1. Tl3CuO2 (C2/c), temperature: 300: Boltzmann equation in PET-MAD, on a structure that the potential relaxed and DFT didn't wave-like tunneling fraction of κ$_{L}$ at 300 K from the Boltzmann transport equation with a machine learning potential 37 %, Γ$_{4ph}$/Γ$_{total}$ of heat-carrying modes (300 K, BTE, ML potential) 18 %, phonon mean free path at 50% cumulative lattice thermal conductivity at 300 K (BTE, machine-learning potential) 2.8 nm
2. Hf2N2S (P-3m1), temperature: 300: Boltzmann equation in PET-MAD, on a structure that the potential relaxed and DFT didn't wave-like tunneling fraction of κ$_{L}$ at 300 K from the Boltzmann transport equation with a machine learning potential 1 %, Γ$_{4ph}$/Γ$_{total}$ of heat-carrying modes (300 K, BTE, ML potential) 5 %, phonon mean free path at 50% cumulative lattice thermal conductivity at 300 K (BTE, machine-learning potential) 30.2 nm
3. Ca3Lu2Ge3O12 (Ia-3d), temperature: 300: Boltzmann equation in PET-MAD, on a structure that the potential relaxed and DFT didn't wave-like tunneling fraction of κ$_{L}$ at 300 K from the Boltzmann transport equation with a machine learning potential 22 %, Γ$_{4ph}$/Γ$_{total}$ of heat-carrying modes (300 K, BTE, ML potential) 3 %, phonon mean free path at 50% cumulative lattice thermal conductivity at 300 K (BTE, machine-learning potential) 31.1 nm, MLIP lattice thermal conductivity in the a direction at 300 K from the phonon BTE 3.04 W m-1 K-1, bb component of the lattice thermal conductivity tensor at 300 K (BTE with MLIP force constants) 3.04 W m-1 K-1, lattice thermal conductivity along [001] at 300 K obtained by solving the BTE with MLIP force constants 3.04 W m-1 K-1
4. Tl$_{2}$Cu$_{2}$TiSe$_{4}$ (P4$_{2}$/mcm, No. 132), temperature: 300: Boltzmann equation in PET-MAD, on a structure that the potential relaxed and DFT didn't wave-like tunneling fraction of κ$_{L}$ at 300 K from the Boltzmann transport equation with a machine learning potential 24 %, Γ$_{4ph}$/Γ$_{total}$ of heat-carrying modes (300 K, BTE, ML potential) 25 %, phonon mean free path at 50% cumulative lattice thermal conductivity at 300 K (BTE, machine-learning potential) 2.1 nm
5. alpha-V2O5 (Pmmn), temperature: 300: Boltzmann equation in PET-MAD, on a structure that the potential relaxed and DFT didn't wave-like tunneling fraction of κ$_{L}$ at 300 K from the Boltzmann transport equation with a machine learning potential 6 %, Γ$_{4ph}$/Γ$_{total}$ of heat-carrying modes (300 K, BTE, ML potential) 12 %, phonon mean free path at 50% cumulative lattice thermal conductivity at 300 K (BTE, machine-learning potential) 13.9 nm
6. Y$_{2}$Mg$_{2}$ZnN$_{4}$ (P6$_{3}$/mmc, No. 194), temperature: 300: Boltzmann equation in PET-MAD, on a structure that the potential relaxed and DFT didn't wave-like tunneling fraction of κ$_{L}$ at 300 K from the Boltzmann transport equation with a machine learning potential 3 %, Γ$_{4ph}$/Γ$_{total}$ of heat-carrying modes (300 K, BTE, ML potential) 4 %, phonon mean free path at 50% cumulative lattice thermal conductivity at 300 K (BTE, machine-learning potential) 35.7 nm